DFT results

Calculations on SmBi2O4Cl (P4/mmm) (at 300 K) with r²SCAN yield a median speed of heat-carrying phonons along the highest-κ direction of 1.9 km s⁻¹ and a median phonon lifetime (heat-carrying modes, κ_max direction) of 13 ps.
Calculations on ordered Hf0.5Zr0.5S3 (Pm) (T = 300 K) with r²SCAN+rVV10 yield a median velocity of phonons carrying heat along the worst-conducting direction of 1.6 km s⁻¹ and a median lifetime of phonons carrying heat along the worst-conducting direction of 85 ps.